Simulation summary

Compound, Symmetry, Theory, Effective mass of conduction electrons within the a–b plane [m_0], Electron effective mass me* along the c direction [m_0]
Co2ThPaO8, I-4m2, r²SCAN+U, 19, 20